{"compound": "MgZnO2", "space_group": "P-6m2", "method": "r²SCAN", "volume of the conventional unit cell [Å³]": 44.63, "number of formula units Z": 1}
{"compound": "HfSb", "space_group": "P6_3/mmc", "method": "r²SCAN", "unit cell volume [Å³]": 194.1, "number of atoms in the cell": 8}
{"compound": "In3NTe3", "space_group": "P-62m", "method": "PET-OMat-S (machine-learned potential)", "unit-cell volume [Å³]": 191.7, "number of atoms in the cell": 7}
{"compound": "CaPd2Au4", "space_group": "I4/mmm", "method": "HISS+SOC", "unit cell volume [Å³]": 259.7, "number of formula units Z": 2}